formula & space group & functional & remark & result \\
\hline
triclinic AgCdF6 & #2 & r²SCAN + SOC & - & magnetic anisotropy constant K 0.31 MJ/m³; anisotropy energy E$_{ani}$ 0.22 meV per magnetic atom \\
Ba$_3$In$_4$Ni$_4$ & #217 & DFT-r2SCAN & - & Im ε$_{inter}$ at ħω = 0.5 eV 60; Im ε$_{inter}$ at ħω = 0.75 eV 37; Im ε$_{inter}$ at ħω = 1 eV 20; Im ε$_{inter}$ at ħω = 1.25 eV 27; Im ε$_{inter}$ at ħω = 1.5 eV 21; Im ε$_{inter}$ at ħω = 2 eV 16 \\
ordered Hg$_{0.5}$Cd$_{0.5}$Te$_{0.5}$Se$_{0.5}$ & #160 & r²SCAN + SOC & The undoped crystal's own electrons and holes change the coefficient by 10 μV/K or more up to 10¹⁹ per cm³ at 300 K, up to 10¹⁹ at 600 K and up to 10²⁰ at 900 K, and the second set's often at heavier doping and lower temperature too. Those values, of which some even have their sign reversed, hang on the overlap, and on giving electrons and holes the same relaxation time. r2SCAN can close a real gap. HSE06 gives these bands a gap of 0.10 eV & undoped Seebeck coefficient at 300 K in the density-of-states scattering model -85 μV/K; undoped Seebeck coefficient at 600 K in the density-of-states scattering model -78 μV/K; undoped Seebeck coefficient at 900 K in the density-of-states scattering model -70 μV/K \\
CoO$_6$RuSr$_2$ & #12 & DFT-HSE06 & - & calculated minimum direct band gap 2.17 eV \\